Calculated properties

formula  symmetry  system  theory  remark  surface semilocal IP [eV]  depth of the conduction band minimum below the vacuum level in semilocal DFT [eV]
CdOHCl  P6$_{3}$mc, No. 186  (10$\bar{1}$0)-oriented surface, atoms: as cut  r²SCAN+rVV10  -  7.88  4.79
GaCl3  P21/c  (100) surface, against: GaAs  r²SCAN+rVV10  about 0.4 eV less on a face of like energy  8.42  3.97
Ga$_{2}$Ba$_{6}$TeO$_{12}$  C2/m, No. 12  (001)-oriented surface  r²SCAN+rVV10  -  3.47  0.39
Mo$_{2}$O$_{8}$AsF  P$\bar{4}$2$_{1}$m, No. 113  (001)-oriented surface  r²SCAN+rVV10  -  9.34  6.36
TlIn3O3(OH)5F  Pmn21  (010) surface  r²SCAN+rVV10  -  8.34  6.77